Calculated properties

Formula	Space group	Theory	Conventional cell volume (Z = 2) [Å³]
Li2CuP	P63/mmc	r2SCAN	107.0